DFT results

We ran r2SCAN on monoclinic Y₂RuSi₂ in No. 12 and found that its volume of the conventional unit cell is 395.4 Å³, its number of atoms in the cell is 20 and its volume per atom is 19.77 Å³.
When orthorhombic RbLi₂F₃ in No. 71 is calculated with PBEsol, the volume of the conventional unit cell is 145.9 Å³ and the number of formula units Z is 2.
We ran r²SCAN+rVV10 on Ti2PoO6 in P-31m and found that its volume of the conventional unit cell is 106.1 Å³ and its number of atoms in the cell is 9.
We ran revTPSS on hexagonal ZrCl₃ in No. 193 (remark: it relaxed far from the starting structure) and found that its volume of the conventional unit cell is 322.6 Å³ and its number of atoms in the cell is 8.
When rhombohedral Ir₃GaSnS₂ in No. 166 is calculated with r2SCAN, the volume of the conventional unit cell (hexagonal axes) is 361.0 Å³ and the number of formula units Z is 3.
When tetragonal ScAlN₂ in No. 129 is calculated with PBEsol, the volume of the conventional unit cell is 78.96 Å³ and the number of formula units Z is 2.
We ran r2SCAN on orthorhombic PbZn₁₁Ti₂₄O₆₀ in No. 44 and found that its volume of the conventional unit cell is 2577 Å³ and its number of formula units Z is 2.
When trigonal HfVCl₆ in No. 163 is calculated with r²SCAN+U+rVV10, the volume of the conventional unit cell (16 atoms) is 391.7 Å³.
When trigonal SnCd₃Zn₂O₆ in No. 156 is calculated with MACE-MPA-0 (machine-learned potential), the volume of the conventional unit cell is 375.3 Å³ and the number of atoms in the cell is 24.
When half-Heusler VCoGe is calculated with r2SCAN, the volume of the conventional unit cell (12 atoms) is 163.6 Å³.
We ran r2SCAN on tetragonal MgHf₂Ir₂ in No. 127 and found that its volume of the conventional unit cell is 186.4 Å³ and its number of formula units Z is 2.
When orthorhombic Co₂Ga in No. 65 is calculated with MACE-MPA-0 (machine-learned potential), the volume of the conventional unit cell is 72.66 Å³, the number of formula units Z is 2 and the volume per atom is 12.11 Å³.